DFT results

MnNi15Ge4 [P4/mmm] by r2SCAN => electrons per atom (filled shells, Ge 4p) 3.1, band centre from the Fermi level (filled shells, Ge 4p) -4.97 eV
C8H6N2O2Se4 [P-1], biaxial ε∥ = -0.8%, (100) plane by N12-SX => theoretical band gap 1.31 eV
3C-SiC (100) with a La3Sn7 overlayer by r2SCAN => interface energy 1.75 J/m²
CrAsSe4 [C2/m] by r2SCAN+rVV10 => highest phonon frequency 283 cm-1, mean phonon frequency 152 cm-1, Debye temperature of the mean phonon frequency 292 K, widest phonon gap 0 cm-1, zero point energy 28.3 meV/atom, isochoric specific heat at 298 K 0.321 J/(g K)